Simulation summary

scheelite-type SrCrO₄, Tm substitutional on Sr (TmSr)
functional: r2SCAN with HSE06 band edges
remark: further charges may be stable
ZPL (h⁺ capture at q = 0): 2.85 eV
Franck-Condon shift dFC for capture of a hole by a center of charge 0: 0.87 eV
mean phonon energy ħω for hole capture at q = 0: 78 meV
HR factor S, lower limit (h⁺ capture, charge state 0): 11.1
classical NMP hole-capture barrier (initial charge state 0): 1.12 eV
luminescence peak if a centre of charge 0 captures a hole radiatively: 1.98 eV

Mg₂Ge₃O₈ (C2/m, #12), N substitutional on O (NO), 4i Wyckoff site with reduced coordinates (0.1, 0, 0.37)
functional: r2SCAN with HSE06 band edges
remark: further charges may be stable
ZPL (e⁻ capture at q = 0): 2.89 eV
reorganization energy for electron capture by the q = 0 defect: 1.24 eV
average phonon energy for electron capture in charge state 0: 70 meV
lower bound to the Huang-Rhys S factor for electron capture at a centre in charge state 0: 17.7
classical activation energy for non-radiative electron capture by a centre of charge 0: 0.55 eV
PL band maximum ħω_max for radiative capture of a CBM electron in charge state 0: 1.65 eV

LaV2O6(IO3) (Pbcm), interstitial H
functional: r2SCAN with HSE06 band edges
remark: further charges may be stable
ZPL (h⁺ capture at q = 0): 2.50 eV
Franck-Condon shift dFC for capture of a hole by a center of charge 0: 0.80 eV
luminescence peak if a centre of charge 0 captures a hole radiatively: 1.70 eV
PL band width W(300 K) for hole capture by the 0 state: 0.63 eV

TiO₂-II (Pbcn, #60), N substitutional on O (NO)
functional: r2SCAN with HSE06 band edges
remark: further charges may be stable
ZPL (e⁻ capture at q = 0): 2.44 eV
reorganization energy for electron capture by the q = 0 defect: 0.87 eV
average phonon energy for electron capture in charge state 0: 63 meV
lower bound to the Huang-Rhys S factor for electron capture at a centre in charge state 0: 13.8
PL band maximum ħω_max for radiative capture of a CBM electron in charge state 0: 1.57 eV